First-principles data

When KNiPu2S4 (space group Cmcm, No. 63) is calculated with r²SCAN, the electrons per atom (filled shells, K 3p) is 6.0, the band centre from the Fermi level (filled shells, K 3p) is -14.37 eV, the electrons per atom (filled shells, Ni 3d) is 8.7, the band centre from the Fermi level (filled shells, Ni 3d) is -1.82 eV, the electrons per atom (filled shells, Pu 6d) is 2.1 and the electrons per atom (filled shells, Pu 5f) is 5.3.

We ran HSE06+BSE on Mg6O8Ti (space group Fm-3m, No. 225) and found that its binding energy of the lowest direct exciton is 2.117 eV, its energy of the lowest bright exciton is 3.578 eV, its onset of strong absorption (10 per μm) is 3.474 eV, its reflectance at 589 nm is 8.777 % and its refractive index at 589 nm is 1.842.